DFT results

An oxygen atom occupying an arsenic lattice site (OAs) in orthorhombic BeSnAsP in I2₁2₁2₁ (under the most favorable growth conditions for the defect) was studied in r2SCAN with HSE06 band edges, where its formation energy with Fermi level at valence band top (charge +1) equals 3.51 eV, its formation energy with Fermi level at valence band top (charge 0) equals 3.68 eV, its formation energy with Fermi level at valence band top (charge -1) equals 3.91 eV, its formation energy with Fermi level at valence band top (charge -2) equals 5.12 eV and its formation energy with Fermi level at valence band top (charge -3) equals 6.70 eV.

C on Bi's site in HoPdBi in F-43m (in the growth that favours it most) was studied in r2SCAN with HSE06 band edges, where its formation energy with Fermi level at valence band top (charge 0) equals 4.42 eV and its formation energy with Fermi level at valence band top (charge -1) equals 4.43 eV.